compound; symmetry; system; experiment; method; result
Ru7Li4As6; No. 229; -; -; GGA-PBE; "density 7.65 g/cm^3; energy relative to the most stable decomposition products 170 meV per atom; E_coh per atom 4.47 eV per atom; density of states at the Fermi level 0.58 per eV per atom"
ordered CdTe0.5Se0.5; No. 115; -; -; RPBE; theoretical electronic band gap 0.8 eV
MnP-type PdSi; -; -; -; r²SCAN; "solar absorptance of a flat surface 45 %; plasmonic quality factor −ε1/ε2 at 633 nm 0.00; spectral reflectance at 633 nm 47 %; T_vis (daylight, 10 nm thick film) 25 %; polarization contrast in reflectance at 633 nm 8 points; imaginary part of the interband dielectric function averaged over 800–2500 nm 17.6"
Ba2PtBi2; Imm2; -; -; r²SCAN; total magnetic moment per atom 0.0 μB per atom
Al3Rh4Mn; No. 229; -; -; GGA-PBE; "density 8.34 g/cm^3; energy relative to the most stable decomposition products -15 meV per atom; E_coh per atom 5.52 eV per atom; density of states at the Fermi level 0.20 per eV per atom"
bcc W; -; -1% biaxial strain in the (001) plane; unstrained W (Im-3m): resistivity 5.5 μΩ cm (293 K); r²SCAN; intrinsic resistivity at 300 K 5 μΩ-cm
SnAlLiTe4; No. 82; -; -; HSE; theoretical min. direct gap 1.72 eV
PdCs4IBr; No. 24; -; -; r2SCAN+rVV10; total magnetic moment per atom 0.0 μB per atom
NaTaTe2; P63/mmc; -; -; r2SCAN+rVV10; "density 7.68 g/cm^3; energy relative to the most stable decomposition products 46 meV per atom; E_coh per atom 4.25 eV per atom"
AgNO2; No. 44; -; formation enthalpy -45 kJ/mol, or -0.117 eV/atom (orthorhombic, 298 K); r²SCAN; heat of formation -0.1 eV per atom
FeVP2; No. 31; -; -; r²SCAN; heat of formation -0.6 eV per atom
ordered Rb0.75Cs0.25Cl0.75I0.25; No. 221; -; -; DFT-LDA; theoretical electronic band gap 4.4 eV
Pd2AgSn; P-6m2; on the lattice of Au2AgSn; -; GGA-PBEsol; "electronic DOS in a window of about ±0.2 eV centered on the Fermi energy 0.370 states/eV per atom; mean carrier speed at the Fermi energy 6.609 10⁵ m/s; ħω_p (directional average) 5.236 eV; ħω_p,ab 5.526 eV; c-axis unscreened plasma energy 4.602 eV; orientation-averaged ρλ product 14.41 10⁻¹⁶ Ω m²"
fluorite CdF2; -; at 3 GPa; CdF2 (Fm-3m) at ambient pressure: electron mass 0.4 m_e; GGA-PBEsol; effective mass of electrons 0.37 m_0
BaNiP; P63/mmc; -; -; r2SCAN+rVV10, for the best-conducting or the mean polarisation; energy of the first plasmon for the polarisation of highest conductivity or averaged over polarisations 11.57 eV
ZrCrP; Pnma; -; -; GGA-PBE; total magnetic moment per atom 0.0 μB per atom
Mg2NiGa; Fm-3m; -; -; GGA-PBEsol; "density 4.71 g/cm^3; density of states at the Fermi level 0.41 per eV per atom"
CsBr3; R-3m; -; -; r²SCAN; "density 4.05 g/cm^3; energy relative to the most stable decomposition products 14 meV per atom; E_coh per atom 2.26 eV per atom"
Ce-activated {Lu12}[Ga8](Al12)O48; -; -; -; VASP (PBE); "unit-cell parameter of the host 12.099 Å; Eem 2.614 eV"
Au2LaGe2; No. 139; -; -; GGA-PBE; heat of formation -0.6 eV per atom
AuZnAs; F-43m; -; -; GGA-PBEsol; lowest optical phonon frequency at Γ (imaginary shown as negative) 71.60 cm⁻¹
Y2CsS3; No. 164; -; -; r²SCAN; electrical resistivity of a square nanowire 8 nm wide at 300 K (r2SCAN) 66.1 μΩ-cm
Al2Sr; No. 227; on the lattice of LaAl2; -; MS2; electronic DOS in a window of about ±0.2 eV centered on the Fermi energy 0.455 states/eV per atom
CuNaSe; No. 129; -; -; r²SCAN; "Fröhlich αe 0.62; binding energy of the large electron polaron 13.5 meV; dimensionless Fröhlich parameter α (holes) 1.59; large hole polaron binding energy 35.1 meV; average LO phonon energy 21 meV; ε∞ (polaron model input) 7.17"